First-principles data

Compound & Space group & Case & Theory & Remark & Result \\
\hline
CuAuSe4 & P21/m & self-trapped hole & r²SCAN & no self-trapped carrier was found & E_trap 0.00 eV \\
KZr(HPO4)(PO4) & No. 13 & small hole polaron & r²SCAN & - & E_trap 1.21 eV; trap level above the valence band edge 2.81 eV; strain energy of the distorted lattice 1.60 eV; barrier height for site-to-site hopping 0.50 eV \\
Mg2TeSe & No. 8 & electron self-trapping & r2SCAN+rVV10 & no self-trapped carrier was found & E_trap 0.00 eV \\
Cu4SnP10 & No. 160 & small hole polaron & r²SCAN & no self-trapped carrier was found & E_trap 0.00 eV \\
TiO2(B) & - & small hole polaron & r²SCAN & - & E_trap 0.63 eV; trap level above the valence band edge 1.62 eV; strain energy of the distorted lattice 0.99 eV \\
BaNb2O6 & No. 55 & electron self-trapping & r²SCAN & - & E_trap 0.20 eV; trap level below the conduction band edge 0.98 eV; strain energy of the distorted lattice 0.78 eV \\
LaSiP3 & No. 14 & small hole polaron & r²SCAN & no self-trapped carrier was found & E_trap 0.00 eV \\
H-type La2Si2O7 & - & small hole polaron & r²SCAN & - & E_trap 1.06 eV; trap level above the valence band edge 2.37 eV; strain energy of the distorted lattice 1.31 eV \\
Bi2(SeO3)3 & No. 14 & small hole polaron & r²SCAN & - & E_trap 0.66 eV; trap level above the valence band edge 1.85 eV; strain energy of the distorted lattice 1.19 eV; barrier height for site-to-site hopping 0.34 eV \\
AgCu2TaSe4 & P-42m & self-trapped hole & r2SCAN+rVV10 & no self-trapped carrier was found & E_trap 0.00 eV \\
Y2Hf2O5Se2 & No. 139 & small hole polaron & r²SCAN & no self-trapped carrier was found & E_trap 0.00 eV \\
BiF5 & No. 87 & electron self-trapping & r2SCAN+rVV10 & - & E_trap 0.43 eV; trap level below the conduction band edge 1.57 eV; strain energy of the distorted lattice 1.14 eV; barrier height for site-to-site hopping 0.26 eV \\
Bi2In4S9 & No. 165 & electron self-trapping & r²SCAN & no self-trapped carrier was found & E_trap 0.00 eV \\
BaSi4O9 & No. 150 & small hole polaron & r²SCAN & - & E_trap 0.83 eV; trap level above the valence band edge 2.32 eV; strain energy of the distorted lattice 1.49 eV \\
Ca3HfZr2N6 & No. 12 & small hole polaron & r²SCAN & no self-trapped carrier was found & E_trap 0.00 eV \\
columbite-type MgV2O6 & - & electron self-trapping & r²SCAN & - & E_trap 0.48 eV; trap level below the conduction band edge 1.19 eV; strain energy of the distorted lattice 0.71 eV; barrier height for site-to-site hopping 0.12 eV \\